First-principles data

Calculations on PdCu3Zn4 (I4/mmm) with r2SCAN (remark: metallic, and in good metals electrons carry most of the heat) yield a B/G of 3.25, a vl of 4.68 km/s, a S-wave velocity VS of 2.18 km/s, a Debye-averaged speed of sound of 2.46 km/s, a characteristic Debye temperature Θ of 312 K and a minimum lattice thermal conductivity of 0.92 W m⁻¹ K⁻¹.

Calculations on Lu2Ti2O7 (C2/m) with PET-OMat-S (machine-learned potential) (remark: without LO-TO splitting) yield a top zone-centre optical mode of 835 1/cm.

Calculations on Hg3VO2F6 (C2/m) with r²SCAN+U+rVV10 yield a magnetization of 0.064 T.

Calculations on rhombohedral GeTe(11-20) deposited on polar orthorhombic ZrO2(110) with r²SCAN+rVV10 yield a work of separation per unit area of 0.76 J m-2, a shortest interatomic distance across the interface of 1.89 angstrom and a potential step due to the interface dipole of 1.74 eV.

Calculations on a N interstitial in α-Al2O3 (R-3c, No. 167) with r²SCAN with HSE06 band edges (remark: further charges may be stable) yield an E_ZPL (electron capture, initial charge 0) of 4.14 eV, a Franck-Condon shift dFC for capture of an electron by a center of charge 0 of 1.85 eV, a mean phonon energy Eph for capture of an electron by the 0 charge state of 85 meV, a lower limit of the Huang-Rhys parameter for electron capture at q = 0 of 21.7, a classical NMP barrier (e⁻ capture, initial charge state 0) of 0.71 eV and an Eem (radiative e⁻ capture, initial charge 0) of 2.29 eV.

Calculations on YPd7Sb2 (I4/mmm, No. 139) with r2SCAN yield an atomic volume of 18 Å³/atom.

Calculations on ordered Ba2GaTa0.125Nb0.875O6 (I4mm, No. 107) with r2SCAN yield a ρ_calc of 6.87 g cm⁻³, a decomposition energy ΔEd (compound minus competing phases) of 11 meV atom⁻¹ and an atomisation energy per atom of 6.00 eV per atom.

Calculations on Zn2Sn2SbP3 (C2) with r2SCAN yield a shear modulus of elasticity of 38 GPa and a Young modulus of 96 GPa.

Calculations on a random alloy of NiCoGeO4 (Fd-3m) with HSE06 yield a theoretical band gap of 3.4 eV.

With PBEsol, we obtain for TiRhCuGa (F-43m, No. 216) a wavenumber of the lowest-lying optical phonon at the Brillouin zone centre (negative if imaginary) of 115.7 1/cm.

With PBEsol, we obtain for YScPt2 (Fm-3m, No. 225) an atomic volume of 19 Å³/atom.

Calculations on a neutral As vacancy defect in CuPt-ordered GaAs0.5P0.5 (in the arsenic-rich limit) with r2SCAN yield a defect formation energy (no ionic relaxation) of 4.19 eV and a change in total magnetic moment of 0.9 μB.

Calculations on Cr2PaTiO8 (I-4m2) with r²SCAN+U yield a ΔEf of -2.7 eV per atom.

With SevenNet-l3i5 (machine-learned potential), we obtain for TiGeO4 (I-4m2, No. 119) (-3.6% (110) biaxial strain) a wavenumber of the lowest-lying optical phonon at the Brillouin zone centre (negative if imaginary) of 147.5 1/cm.

Calculations on MnOCl (P21/m) with HSE06 yield a max abs(m) in Mn atomic spheres of 3.34 μB.

Calculations on CrAg4 (P-1) with PBEsol yield an atomic volume of 16 Å³/atom.